{"compound": "Na2 O6 Os1 Sr1", "space_group": "Fm-3m", "method": "r2SCAN", "lowest ω_opt(Γ) (< 0 if imaginary) [cm^-1]": -149.0, "birefringence (ne − no)": 0.000}
{"compound": "Lu1 N2 Ti1", "space_group": "R-3m", "system": "using the YTiN2 cell parameters", "method": "PET-MAD-S 1.6 (machine-learned potential)", "lowest ω_opt(Γ) (< 0 if imaginary) [cm^-1]": 152.1}
{"compound": "Li1 Pd2 V1", "space_group": "P4/mmm", "method": "PBEsol", "lowest ω_opt(Γ) (< 0 if imaginary) [cm^-1]": 105.5}
{"compound": "TaAs2 (tantalum diarsenide)", "space_group": "P6422", "method": "r2SCAN", "lowest ω_opt(Γ) (< 0 if imaginary) [cm^-1]": 47.08}
{"compound": "Pd2 V1", "space_group": "Immm", "system": "-2.4% uniaxial deformation along [001]", "method": "MEAM (force field)", "lowest ω_opt(Γ) (< 0 if imaginary) [cm^-1]": 133.2}
{"compound": "Cd1 Sn1 Te2", "space_group": "P3m1", "method": "r2SCAN+rVV10", "lowest ω_opt(Γ) (< 0 if imaginary) [cm^-1]": 16.35}
{"compound": "SrLa2S2H4", "space_group": "I4/mmm", "system": "on the lattice of SrAc2S2H4", "method": "SOGGA", "lowest ω_opt(Γ) (< 0 if imaginary) [cm^-1]": 70.31}
{"compound": "C1 Si7", "space_group": "P-4m2", "system": "-0.8% biaxial strain parallel to (110)", "method": "r2SCAN", "lowest ω_opt(Γ) (< 0 if imaginary) [cm^-1]": 122.5, "orientation-averaged phonon thermal conductivity at 300 K [W/m-K]": 39.42, "in-plane (⊥ c) lattice thermal conductivity at 300 K [W/m-K]": 40.78, "κL,c(300 K) [W/m-K]": 36.69, "average lattice thermal conductivity of the isotopically pure crystal at 300 K [W/m-K]": 40.62}
{"compound": "As3 Au4 P1 Sr4", "space_group": "Imm2", "system": "-1.5% biaxial strain parallel to (001)", "method": "PBEsol", "lowest ω_opt(Γ) (< 0 if imaginary) [cm^-1]": 20.80}
{"compound": "YInSc2Al2N6", "space_group": "Cm", "system": "+1.5% shear strain between [001] and [010]", "method": "PBEsol", "lowest ω_opt(Γ) (< 0 if imaginary) [cm^-1]": 131.9, "orientationally averaged electronic relative permittivity εr,∞": 8.560, "directionally averaged long-wavelength refractive index": 2.926}
{"compound": "Al3 As1 N2", "space_group": "Cm", "method": "PBEsol", "lowest ω_opt(Γ) (< 0 if imaginary) [cm^-1]": 78.77}
{"compound": "F6 Hg1 In1 Mo1", "space_group": "P312", "method": "PBEsol", "remark": "doubtful: two programs disagree under PBEsol", "lowest ω_opt(Γ) (< 0 if imaginary) [cm^-1]": -76.93}
{"compound": "Pd3 Se2", "space_group": "Cmcm", "method": "MACE-MPA-0 (machine-learned potential)", "lowest ω_opt(Γ) (< 0 if imaginary) [cm^-1]": -49.49}
{"compound": "wurtzite GaP", "space_group": "P63mc", "system": "+1.5% biaxial strain in the (11-20) plane", "method": "BLYP", "lowest ω_opt(Γ) (< 0 if imaginary) [cm^-1]": 82.19}
{"compound": "H2 K2 S1", "space_group": "C2/c", "method": "PBEsol", "lowest ω_opt(Γ) (< 0 if imaginary) [cm^-1]": -110.6, "orientationally averaged electronic relative permittivity εr,∞": 3.370, "directionally averaged long-wavelength refractive index": 1.836}
{"compound": "Ga3 Pd2", "space_group": "P-3m1", "system": "using the Pd2Al3 cell parameters", "method": "MACE-MPA-0 (machine-learned potential)", "lowest ω_opt(Γ) (< 0 if imaginary) [cm^-1]": 89.01}
{"compound": "As1 Ge1 La2 Pd2", "space_group": "P-6m2", "method": "r2SCAN", "lowest ω_opt(Γ) (< 0 if imaginary) [cm^-1]": 47.06}
{"compound": "Ga2AlB3N2Sb4", "space_group": "Cm", "method": "PBEsol", "lowest ω_opt(Γ) (< 0 if imaginary) [cm^-1]": 42.26}
{"compound": "Cu2 Si1", "space_group": "Cmcm", "method": "PET-MAD-S 1.6 (machine-learned potential)", "lowest ω_opt(Γ) (< 0 if imaginary) [cm^-1]": 67.90}
{"compound": "Li1 Na1 O4 Te1", "space_group": "I-4", "system": "+0.8% uniaxial deformation along [110]", "method": "PBEsol", "lowest ω_opt(Γ) (< 0 if imaginary) [cm^-1]": 135.3}
{"compound": "Al1 O4 W1", "space_group": "C2/m", "method": "r2SCAN", "lowest ω_opt(Γ) (< 0 if imaginary) [cm^-1]": 158.0}
{"compound": "In2 Na2 O1 Se3", "space_group": "C2", "method": "r2SCAN+D4", "lowest ω_opt(Γ) (< 0 if imaginary) [cm^-1]": 61.80, "orientationally averaged electronic relative permittivity εr,∞": 4.818, "directionally averaged long-wavelength refractive index": 2.195}
{"compound": "Cd1 Mg1 S3 Sn1", "space_group": "P3m1", "system": "+0.5% biaxial strain parallel to (11-20)", "method": "PET-OMat-S (machine-learned potential)", "lowest ω_opt(Γ) (< 0 if imaginary) [cm^-1]": 57.03}
{"compound": "As3 In4 N1", "space_group": "P3m1", "system": "under 3 GPa", "method": "PBEsol", "lowest ω_opt(Γ) (< 0 if imaginary) [cm^-1]": 26.50}